DFT results

Task: estimate the r2SCAN result for SrHfCoAs2 (I-4m2).
Answer: calculated band gap 0.00 eV

Task: estimate the r2SCAN result for Hf2ZrAg (P4/mmm).
Answer: width of hyperbolic range 0.00 eV and mean interband ε2 from 800 to 2500 nm 42

Task: estimate the r2SCAN with spin–orbit coupling result for electrons in the conduction band of CaZrSi2O7 (C2).
Answer: Seebeck coefficient at 300 K (doping 1e+18 per cm³) -670 μV/K, Seebeck coefficient at 300 K (doping 1e+19 per cm³) -472 μV/K, Seebeck coefficient at 300 K (doping 1e+20 per cm³) -281 μV/K and Seebeck coefficient at 300 K (doping 1e+21 per cm³) -118 μV/K

Task: estimate the r2SCAN result for ZrRuSb (F-43m).
Answer: elastic constant (C11) 230 GPa, elastic constant (C12) 107 GPa and elastic constant (C44) 42.7 GPa

Q: What does r2SCAN give for LaPtSn3 (P21/m)?
A: The permittivity at 633 nm (ε1) is -0.41 and the permittivity at 633 nm (ε2) is 29.

Task: estimate the r2SCAN result for RhPdGa (I4mm).
Answer: states at the Fermi level per eV per atom of its element (Rh 4d) 0.78, states at the Fermi level per eV per atom of its element (Pd 4d) 0.36, states at the Fermi level per eV per atom of its element (Ga 4s) 0.052 and states at the Fermi level per eV per atom of its element (Ga 4p) 0.19

Q: What does PBEsol give for SrThCl6 (R-3) (remark: doubtful)?
A: The hole mass (harmonic mean over directions) is 3.651 m_e.

Task: estimate the r2SCAN result for Sr2CuAu2 (Immm).
Answer: nearest neighbours (Cu–Au) 2.66 Å and nearest neighbours (Sr–Au) 3.21 Å

Task: estimate the r2SCAN result for Pd6Cu5As (Immm).
Answer: plasma frequency 4.59 eV, rms Fermi velocity 6.22 ×10⁵ m/s, resistivity times mean free path 15.0 ×10⁻¹⁶ Ω m², lowest plasma frequency 4.11 eV, highest plasma frequency 5.21 eV and resistivity times mean free path along best axis 11.8 ×10⁻¹⁶ Ω m²

Task: estimate the HSE06 result for Si_Ga in MgGa2SiAs4 (I-42m).
Answer: transition level above valence band (+1/0) 1.54 eV and transition level below conduction band (+1/0) 0.01 eV

Task: estimate the r2SCAN result for LaCeHgO2 (I4mm).
Answer: resistivity times mean free path along worst axis 65.4 ×10⁻¹⁶ Ω m² and spin polarisation of current -33 %

Task: estimate the r2SCAN+rVV10 result for GaTe monolayer contacted by Ru(10-11).
Answer: unrelaxed work of separation 1.405 J/m², spacing 2.302 Å, work function of the contact 5.093 eV and change of vacuum level on adding the sheet -0.814 eV

Task: estimate the r2SCAN result for Au7Zn5 (C2/m).
Answer: colour CIELAB (L*) 88, colour CIELAB (a*) 1, colour CIELAB (b*) 5 and colour CIELAB (C*) 5

Task: estimate the r2SCAN result for V3Rh on diamond(111).
Answer: interface energy 3.59 J/m²

Q: What does r2SCAN give for Mg2RhPd (P4/mmm)?
A: The energy of formation is -0.64 eV/atom.

Task: estimate the r2SCAN with HSE06 band edges result for Li_Hg in Hg2CdZnS4 (I-42m).
Answer: transition level above valence band (+1/-1) 0.23 eV and transition level below conduction band (+1/-1) 1.14 eV

Q: What does r2SCAN give for Sc2Ir2Al (Immm)?
A: The elastic constant (C11) is 243 GPa, the elastic constant (C12) is 120 GPa, the elastic constant (C13) is 118 GPa, the elastic constant (C22) is 338 GPa, the elastic constant (C23) is 74.8 GPa and the elastic constant (C33) is 206 GPa.

Q: What does r2SCAN+U shifted to the HSE06 gap give for CrSnO4 (C2/m)?
A: The refractive index at 589 nm (at 27° from a) is 2.32, the refractive index at 589 nm (along b) is 2.69 and the refractive index at 589 nm (at 28° from c) is 3.57.

Q: What does PBEsol give for Tl2ThSnS4 (P2/m)?
A: The calculated smallest direct gap is 1.129 eV.

Q: What does r2SCAN give for Ba2Pu3O8 (C2/m)?
A: The sizes of spin moments (with spin-orbit coupling, Pu) is 3.38 μB and the net spin moment (with spin-orbit coupling) is 11.52 μB per formula unit.

Task: estimate the HSE06 result for CdP (Pbca).
Answer: calculated least direct gap 1.32 eV

Q: What does r2SCAN give for Mo2GaC MAX phase (P63/mmc) (-1% biaxial strain in the (0001) plane)?
A: The lattice constant a is 3.024 Å, the lattice constant c is 13.24 Å, the density is 8.667 g/cm³, the mean distance to the nearest neighbour is 2.271 Å, the shortest distance from Ga to its first shell of neighbours is 2.749 Å and the longest distance from Ga to its first shell of neighbours is 3.024 Å.
Measurements on unstrained Mo2GaC (MAX phase, P63/mmc) find a = 3.01, c = 13.18 Å. Measurements on unstrained Mo2GaC (P63/mmc) find a density of 8.79 g/cm³ (theoretical density from lattice parameters).

Task: estimate the r2SCAN+U result for perovskite CdVO3 (Pnma).
Answer: volume 10.7 Å³/atom

Q: What does r2SCAN+rVV10 give for 6H-cadmium diiodide (P3m1) (for T = 300 K)?
A: The lattice thermal conductivity within one 100 nm grain (a) is 1.1 W/(m K), the lattice thermal conductivity within one 100 nm grain (b) is 1.1 W/(m K) and the lattice thermal conductivity within one 100 nm grain (c) is 0.29 W/(m K).

Task: estimate the the Bethe-Salpeter equation (on r2SCAN's bands, from G0W0's gap) result for CsBeF3 (Pnma).
Answer: calculated photon energy of the first bright exciton (counted from G0W0's gap) 10.12 eV

Q: What does r2SCAN+rVV10 with HSE06 band edges give for monolayer ZrS2 on V(110) (remark: the sheet didn't stay whole; this method failed a lab check: a barrier's change between two contacts, against spectra)?
A: The electron barrier is 0.664 eV and the hole barrier is 1.32 eV.

Q: What does r2SCAN+rVV10 shifted to the HSE06 gap give for Fr2YInCl6 (Fm-3m)?
A: The refractive index at long wavelengths is 1.78, the electronic permittivity is 3.18, the refractive index at 589 nm is 1.83, the Abbe number is 23, the onset of direct absorption at 1 per μm is 4.05 eV and the calculated onset above band gap is 0.05 eV.

Q: What does r2SCAN give for Na3SbTe3 (P213)?
A: The shear modulus is 8 GPa and the Young's modulus is 21 GPa.

Q: What does r2SCAN+rVV10 with HSE06 band edges give for LaSeF(0001) with a Te(10-10) overlayer?
A: The valence offset (film less substrate) is -0.15 eV and the conduction offset (film less substrate) is -2.19 eV.

Q: What does r2SCAN give for HfZrNi2Sn2 (Pm)?
A: The energy above hull is 0.0 meV/atom, the cohesive energy is 5.36 eV/atom, the density is 9.16 g/cm³ and the formation energy with spin-orbit coupling is -0.717 eV/atom.

Q: What does r2SCAN give for ZnPtAsO6 (P-31c)?
A: The magnetisation is 0.12 T and the spin polarisation at Fermi level is -90 %.

Q: What does HSE06 give for Mg_Cu in sulvanite-type copper niobium sulfide (remark: further charges may be stable)?
A: The transition level above valence band (+1/0) is 1.87 eV and the transition level below conduction band (+1/0) is 0.76 eV.